Computed values

1. ordered In₀.₁₂₅Al₀.₈₇₅N in Cm, nitrogen-on-indium antisite defect (N(In)), reservoirs: phases into which the host would decompose: r²SCAN with HSE06 band edges formation energy with Fermi level in mid gap 6.63 eV